Compound  Symmetry  Theory  Result
triclinic Al12Co7  #2  r²SCAN  rigidity modulus 101 GPa; modulus of elasticity 248 GPa; Poisson ratio 0.23; volumetric mass density 5.00 g/cm³; bulk modulus under hydrostatic loading 152 GPa; universal elastic anisotropy index 0.07
YGeH  Cmcm  r²SCAN  rigidity modulus 52 GPa; modulus of elasticity 130 GPa
hexagonal CoWP2  #194  r²SCAN  rigidity modulus 136 GPa; modulus of elasticity 341 GPa; Poisson ratio 0.25; volumetric mass density 9.68 g/cm³; bulk modulus under hydrostatic loading 229 GPa; universal elastic anisotropy index 0.15
orthorhombic Na2HPO3·5H2O  #31  r2SCAN+rVV10  rigidity modulus 12.2 GPa; modulus of elasticity 32.6 GPa; Poisson ratio 0.34; volumetric mass density 1.77 g/cm³; bulk modulus under hydrostatic loading 32.2 GPa; universal elastic anisotropy index 0.67
Sc2NiCu  P4/mmm  r²SCAN  rigidity modulus 41 GPa; modulus of elasticity 110 GPa
ScIrGa5  P4/mmm  r²SCAN  rigidity modulus 45.3 GPa; modulus of elasticity 119 GPa; Poisson ratio 0.32; volumetric mass density 8.18 g/cm³; bulk modulus under hydrostatic loading 107 GPa; universal elastic anisotropy index 0.66
tetragonal Ru3Ta  #139  r²SCAN  rigidity modulus 138 GPa; modulus of elasticity 358 GPa; Poisson ratio 0.30; volumetric mass density 13.8 g/cm³; bulk modulus under hydrostatic loading 295 GPa; universal elastic anisotropy index 0.73
fresnoite-type V3Cs2O8  -  r2SCAN+U  rigidity modulus 22 GPa; modulus of elasticity 55 GPa